Calculated properties

We ran PET-MAD-S 1.6 (machine-learned potential) on B-type Sc$_2$O$_3$ (space group C2/m) and found that its unit cell volume (Z = 6) is 332.6 Å³ and its volume per atom is 11.09 Å³. When rhombohedral CsIBr$_2$ (space group R-3m) is calculated with DFT (r2SCAN), the unit cell volume (hexagonal axes) is 489.3 Å³ and the number of atoms in the cell is 12. We ran DFT (r2SCAN) on orthorhombic InMg$_3$Te$_4$ (space group Cmmm) and found that its cell volume V is 438.7 Å³ and its number of formula units Z is 2. When rhombohedral Al$_4$CuGdGe$_2$ (space group R-3m) is calculated with DFT (PBEsol), the volume of the unit cell (hexagonal axes) is 447.6 Å³ and the number of formula units Z is 3. When monoclinic InAuSTe (space group Cm) is calculated with DFT (r2SCAN), the volume of the unit cell is 235.9 Å³ and the number of formula units Z is 2. When triclinic InScN$_2$ (space group P-1) is calculated with WC, the unit cell volume is 193.4 Å³ and the number of formula units Z is 4. When triclinic PbSnGe$_2$Si$_{20}$ (space group P1) is calculated with GFN1-xTB (tight binding), the unit cell volume (Z = 1) is 557.1 Å³ and the volume per atom is 23.21 Å³. When monoclinic NiPtCu$_4$ (space group Pm) is calculated with DFT (r2SCAN), the unit cell volume is 144.5 Å³ and the number of formula units Z is 2. When orthorhombic Al$_2$GaInCu$_4$S$_8$ (space group Amm2) is calculated with PET-OMat-S+D3(BJ) (machine-learned potential), the unit cell volume is 601.1 Å³, the number of atoms in the cell is 32 and the volume per atom is 18.78 Å³. We ran DFT (PBEsol) on trigonal GaIn$_2$PSb$_2$ (space group P3m1) and found that its cell volume (6 atoms) is 176.5 Å³ and its volume per atom is 29.42 Å³. We ran DFT (PBEsol) on monoclinic In$_3$AlHg$_2$Te$_8$ (space group C2) and found that its cell volume is 944.7 Å³ and its number of formula units Z is 2. When V3Ru (space group Cmcm) is calculated with DFT (r2SCAN), the volume of the unit cell (Z = 4) is 210.5 Å³. We ran DFT (PBEsol) on tetragonal Ni$_3$CoFe$_4$ (space group I4/mmm) and found that its unit cell volume is 171.8 Å³, its number of formula units Z is 2 and its volume per atom is 10.73 Å³. We ran DFT (PBEsol) on tetragonal GaHg$_2$AgS$_4$ (space group I-42m) and found that its unit cell volume is 369.5 Å³ and its number of atoms in the cell is 16. When cubic ScRbFr$_2$At$_6$ (space group Fm-3m) is calculated with r²SCAN+rVV10, the unit cell volume is 2096 Å³ and the number of formula units Z is 4. When tetragonal Ti$_2$NiLaCa$_3$N$_6$ (space group I4mm) is calculated with DFT (r2SCAN), the cell volume is 380.6 Å³ and the number of atoms in the cell is 26. We ran DFT (PBE) on AlNbO4 (space group Imm2) and found that its unit-cell volume is 203.3 Å³, its number of formula units Z is 2 and its volume per atom is 16.94 Å³. When SnGe (space group P-6m2) is calculated with DFT (PBEsol), the volume of the conventional unit cell is 114.1 Å³ and the number of formula units Z is 2. When monoclinic NbAu$_2$RbTe$_4$ (space group P2) is calculated with hybrid DFT (HSE06), the cell volume V is 300.7 Å³ and the number of atoms in the cell is 8. When FeNi2InC (space group P4/mmm) is calculated with DFT (r2SCAN), the volume of the unit cell (5 atoms) is 57.85 Å³. When half-Heusler MgLiSb is calculated with DFT (r2SCAN), the conventional cell volume is 289.1 Å³ and the number of formula units Z is 4. We ran DFT (PBEsol) on trigonal GaTaHfC (space group P-3m1) and found that its cell volume is 119.1 Å³, its number of atoms in the cell is 8 and its volume per atom is 14.89 Å³. When monoclinic Ir$_2$PdSi$_2$ (space group C2/m) is calculated with BEEF-vdW, the volume of the unit cell is 149.0 Å³ and the number of atoms in the cell is 10. We ran r²SCAN+rVV10 on Td-IrNbTe$_4$ and found that its cell volume (24 atoms) is 638.4 Å³.